Simulation summary

| Compound | Space group | Functional | Result |
|---|---|---|---|
| CsTlPo₄ | #123 | PBE | volume of the unit cell (6 atoms) 271.9 Å³ |
| KOH (caustic potash) | #14 | r²SCAN | conventional cell volume 162.6 Å³; number of formula units Z 4; volume per atom 13.55 Å³ |
| WIrTiAl | #216 | PBEsol | cell volume 236.7 Å³; number of atoms in the cell 16 |
| titanium(IV) oxide-II | - | r2SCAN+rVV10 | volume of the unit cell (12 atoms) 121.8 Å³; volume per atom 10.15 Å³ |